DFT results

WSe2, doped with 10^20.5 cm⁻³ Nb, grown at 1100 °C with anion share 0.3 and 10^−3.5 bar of hydrogen, annealed at 425 °C by our DFT code (r2SCAN) → log10 of the free hole concentration p in cm⁻³ 20.50, acceptor transition level relative to the VBM 0.0823 eV, base-10 logarithm of the equilibrium solubility in cm⁻³ 21.08, supersaturation of the dopant -0.389 eV
zinc-doped GaAs with a dopant concentration of 10^16.6 cm⁻³, annealed at 450 °C after growth at 600 °C, an anion share of 0.5 and a hydrogen partial pressure of 10^−1 bar by VASP (PBEsol) → log10 of the free hole concentration p in cm⁻³ 16.71, acceptor transition level relative to the VBM 0.0212 eV, supersaturation of the dopant -1.08 eV
WS2, doped with 10^18.4 cm⁻³ Sb, grown at 650 °C with anion share 0.3 by VASP (PBEsol with hybrid band edges) → log10 of the free hole concentration p in cm⁻³ 16.07, supersaturation of the dopant 0.971 eV
BP, doped with 10^19 cm⁻³ Be, grown at 975 °C with anion share 0.5 by our DFT code (r2SCAN) → log10 of the free hole concentration p in cm⁻³ 18.85, supersaturation of the dopant 0.0793 eV
GaSe, doped with 10^16.1 cm⁻³ Cd, grown at 500 °C with anion share 1 by HSE06 defect energies in mass-action equilibrium → log10 of the free hole concentration p in cm⁻³ 15.27
GaAs with 10^20.1 magnesium dopant atoms per cubic centimetre, synthesized at 550 °C with the anion share set to 0.42 by VASP (PBEsol) → log10 of the free hole concentration p in cm⁻³ 19.99, supersaturation of the dopant 0.409 eV
CdTe with 10^20.7 lithium dopant atoms per cubic centimetre, synthesized at 1000 °C with the anion share set to 1 by VASP (PBEsol) → log10 of the free hole concentration p in cm⁻³ 20.06, log₁₀(compensating charge density/cm⁻³) 19.98, base-10 logarithm of the equilibrium solubility in cm⁻³ 21.42, supersaturation of the dopant -0.121 eV
4H-SiC with aluminum and nitrogen doping concentrations of 10^19.5 and 10^19 cm^-3, respectively, grown at 1400 °C and anion share 0.7 by VASP (PBEsol) → log10 of the free hole concentration p in cm⁻³ 18.45, acceptor transition level relative to the VBM 0.160 eV, log₁₀(compensating charge density/cm⁻³) 18.52, base-10 logarithm of the equilibrium solubility in cm⁻³ 19.85, supersaturation of the dopant -0.211 eV
BAs with 10^17 beryllium dopant atoms per cubic centimetre, synthesized at 900 °C with the anion share set to 1 by VASP (PBEsol) → log10 of the free hole concentration p in cm⁻³ 16.96, acceptor transition level relative to the VBM 0.0454 eV, supersaturation of the dopant -0.938 eV
SnS with 30% SnSe, doped with 10^20 cm⁻³ Na, grown at 700 °C with anion share 1 by our DFT code (r2SCAN) → log10 of the free hole concentration p in cm⁻³ 20.45, log₁₀(compensating charge density/cm⁻³) 15.78
SnO with 10^19.55 sodium dopant atoms per cubic centimetre, synthesized at 270 °C with the anion share set to 1 by VASP (PBEsol with hybrid band edges) → log10 of the free hole concentration p in cm⁻³ 19.41, log₁₀(compensating charge density/cm⁻³) 13.8
900 °C-grown Si_(1−x)Ge_x:Ga (x = 10%, Ga concentration 10^19.25 cm⁻³) by VASP (PBEsol) → log10 of the free hole concentration p in cm⁻³ 19.25, log₁₀(compensating charge density/cm⁻³) 12.43, base-10 logarithm of the equilibrium solubility in cm⁻³ 20.07, supersaturation of the dopant -0.237 eV
gallium-doped silicon grown at 1200 °C with a dopant concentration of 10^19.78 cm⁻³ by HSE (25% exact exchange in Si, 33% in Ge) defect energies with mass action → log10 of the free hole concentration p in cm⁻³ 19.78, base-10 logarithm of the equilibrium solubility in cm⁻³ 20.06, supersaturation of the dopant -0.159 eV
CdTe–ZnTe alloy (10% ZnTe) doped with Li to 10^20.6 cm⁻³, grown at 1000 °C, anion share 1 and a hydrogen partial pressure of 10^0 bar, with a post-growth anneal at 600 °C by VASP (PBEsol) → log10 of the free hole concentration p in cm⁻³ 20.08, acceptor transition level relative to the VBM 0.0493 eV, log₁₀(compensating charge density/cm⁻³) 19.84, base-10 logarithm of the equilibrium solubility in cm⁻³ 21.39, supersaturation of the dopant -0.136 eV
WS2 with 10^17 niobium dopant atoms per cubic centimetre, synthesized at 900 °C with the anion share set to 0.75 by our DFT code (r2SCAN) → log10 of the free hole concentration p in cm⁻³ 16.80, acceptor transition level relative to the VBM 0.110 eV, supersaturation of the dopant -1.51 eV
BP with 10^19.6 beryllium dopant atoms per cubic centimetre, synthesized at 1100 °C with the anion share set to 0 by our DFT code (r2SCAN) → log10 of the free hole concentration p in cm⁻³ 19.60, acceptor transition level relative to the VBM 0.0727 eV, supersaturation of the dopant 0.122 eV